First-principles data

Task: estimate the DFT (r2SCAN) result for Li₃Sc(BO₃)₂ (P2₁/c) (species: CO2 H2O).
Answer: −ΔE_rxn for CO₂ uptake 1.41 eV per molecule, CO₂ mass uptake (step 1) 14.4 %, −ΔE_rxn for H₂O uptake 0.70 eV per molecule and H₂O mass uptake (step 1) 58.9 %